DFT results

With LAK, we obtain for tetragonal FeTe in P4/nmm (remark: in its own antiferromagnetic order) a magnetic moment of 0.00 μB/formula unit. Calculations on NaNiInF6 in P42nm with r²SCAN+U (remark: the magnetic order is undecided) yield a magnetic moment of 2.00 μB/formula unit. With WC, we obtain for the Pt-Ni compound PtNi2 in P-3m1, No. 164 (remark: another spin order may be lower) a magnetic moment of 1.60 μB/formula unit. With DFT-HSE06, we obtain for the strontium gadolinium molybdenum oxide Sr2GdMoO6 in P21/c, No. 14 (remark: the magnetic order is undecided) a magnetic moment of 8.0 μB/formula unit. Calculations on the cesium rubidium lithium telluride Cs3RbLi3Te3 in P4/nmm, No. 129 with r²SCAN+rVV10 yield a magnetic moment of 0.00 μB/formula unit. With DFT-r2SCAN, we obtain for the Cs-K-Pd compound Cs2KPd2 in R-3, No. 148 a magnetic moment of 0.00 μB/formula unit. Calculations on VP2O6 in C2/c, No. 15 with r²SCAN+U yield a magnetic moment of 0.00 μB/formula unit. Calculations on the Sc-Mg-Ni compound ScMg2Ni in I4/mmm, No. 139 with DFT-r2SCAN yield a magnetic moment of 0.00 μB/formula unit.